Simulation summary

According to r²SCAN, monoclinic Rb4RuO4 (rubidium ruthenium oxide) (space group C2/m, No. 12) has a conduction-band effective mass of 19.00 m_e. At the MACE-MPA-0 (machine-learned potential) level, AlInGa2S4Se2 (space group P1) (+1.6% uniaxial strain along [010]) shows a lowest optical phonon frequency at Γ (imaginary shown as negative) of 33.60 cm^-1. At the r²SCAN level, orthorhombic intermetallic TaCrCo (space group Imma, No. 74) shows a mean Cr spin magnetic moment including the spin polarization it induces of 0.81 μB and a mean Co spin magnetic moment including the spin polarization it induces of 1.24 μB. At the r2SCAN+rVV10 level, monoclinic Rb2Cr2TiSe6 (rubidium chromium titanium selenide) (space group C2/m, No. 12) shows an electric field gradient V_zz at Rb of -7.42 ×10²¹ V/m², a (V_xx − V_yy)/V_zz at the Rb site of 0.04, an unsigned quadrupole coupling constant (QCC) of Rb of 23.9 MHz, a max. NQR freq. (Rb) of 12.0 MHz, an electric field gradient V_zz at Cr of -0.29 ×10²¹ V/m² and a (V_xx − V_yy)/V_zz at the Cr site of 0.00.